Calculated properties

compound; symmetry; system; method; result
BrIn; Cmcm; H_{i} center; the study of a defect in HSE06 (with r2SCAN's lattice and size correction); "defect's donor level by HSE06, below the conduction-band bottom 0.61 eV; defect's acceptor level by HSE06, above the valence-band top 0.89 eV; defect's deepest level by HSE06, from the nearer band edge 0.61 eV; formation energy of interstitial H⁺ at the valence-band top, from H2 gas, by HSE06 0.92 eV"
Be4HgTe5; I-4; H_{i} center; the study of a defect in HSE06 (with r2SCAN+rVV10's lattice and size correction); "defect's donor level by HSE06, below the conduction-band bottom 1.66 eV; defect's acceptor level by HSE06, above the valence-band top 0.89 eV; defect's deepest level by HSE06, from the nearer band edge 0.89 eV; formation energy of interstitial H⁺ at the valence-band top, from H2 gas, by HSE06 1.26 eV"
Ga8BiAs7; F-43m; Br on As's site; the study of a defect in HSE06 (with r2SCAN's lattice and size correction); "defect's donor level by HSE06, below the conduction-band bottom 0.04 eV; defect's deepest level by HSE06, from the nearer band edge 0.04 eV"